First-principles data

Formula, Symmetry, Method, Remark, Result
NaCl-type ScS, -, DFT-r2SCAN, -, cell volume V (Z = 4) 142.0 Å³
9R-ZnS, "R3m, rhombohedral", DFT (LDA), -, "cell volume V (hexagonal axes, 18 atoms) 336.8 Å³"
HfTiMoZn, "P4mm, tetragonal", PET-OMat-S (machine-learned potential), -, cell volume V (Z = 1) 68.97 Å³; volume per atom 17.24 Å³
TbFe₂B₂, "I4/mmm, tetragonal", DFT-r2SCAN, -, cell volume V 120.8 Å³; number of formula units Z 2
Cd4ZnO5, I4, DFT-r2SCAN, -, cell volume V (20 atoms) 248.2 Å³
CaTa₂SbO₃N₃, "R3, rhombohedral", DFT-r2SCAN, -, cell volume V (hexagonal axes) 386.7 Å³; number of formula units Z 3
ZrTi2O, Cmmm, DFT (LDA), -, cell volume V (Z = 2) 112.4 Å³
TlInS2, P-6m2, r²SCAN+rVV10, -, cell volume V (Z = 1) 94.08 Å³
C18H20N4NiO6, P-1, r²SCAN+rVV10, -, cell volume V (49 atoms) 429.2 Å³; volume per atom 8.760 Å³
NbCo6Mo, P4/mmm, DFT-r2SCAN, doubtful, cell volume V (Z = 1) 94.56 Å³
ZnCdAl, P4mm, SevenNet-0 (machine-learned potential), -, cell volume V (Z = 1) 58.05 Å³
CuAl₃O₆, "R3̄, rhombohedral", DFT-r2SCAN, -, "cell volume V (hexagonal axes, Z = 24) 2093 Å³; volume per atom 8.720 Å³"
SnSi₇, "P4̄3m, cubic", BLYP, -, cell volume V (8 atoms) 184.9 Å³
NaBiCu2F8, I422, r²SCAN+U, -, cell volume V (Z = 2) 306.7 Å³
Ni₂SnAs, "Pmmn, orthorhombic", DFT-r2SCAN, -, cell volume V (8 atoms) 123.2 Å³
foordite (SnNb₂O₆), -, PET-MAD-S 1.6 (machine-learned potential), -, cell volume V (36 atoms) 469.1 Å³
BaHfAs₂O₈, "P3̄, trigonal", DFT-PBEsol, -, cell volume V 185.5 Å³; number of atoms in the cell 12
CsLiSeO₄, "F4̄3m, cubic", r²SCAN+rVV10, -, cell volume V (28 atoms) 529.3 Å³
YAu₃, "I4/mmm, tetragonal", DFT-r2SCAN, -, cell volume V (Z = 2) 159.4 Å³; volume per atom 19.92 Å³
CuBS2, I-42d, DFT (LDA), -, cell volume V 215.0 Å³; number of atoms in the cell 16; volume per atom 13.44 Å³
HfSiO4, I41/amd, DFT-r2SCAN, -, cell volume V 256.4 Å³; number of atoms in the cell 24; volume per atom 10.68 Å³
Al₃NPAs, "P3m1, trigonal", DFT-PBE, -, cell volume V (Z = 2) 215.5 Å³
C₂I₄S₂, "P2₁/c, monoclinic", DFT (LDA), -, cell volume V (Z = 2) 451.5 Å³
CoPdRh2O6, Cmmm, r²SCAN+U, -, cell volume V (Z = 2) 217.8 Å³; volume per atom 10.89 Å³